Within r2SCAN with spin–orbit coupling, the cadmium indium iodide CdIn$_{4}$I$_{6}$ in P4/mnc, #128 is found to have a valence spin splitting of 0.00 meV, a valence spin splitting coefficient α of 0.00 eV Å, a conduction spin splitting of 0.00 meV and a conduction spin splitting coefficient α of 0.00 eV Å.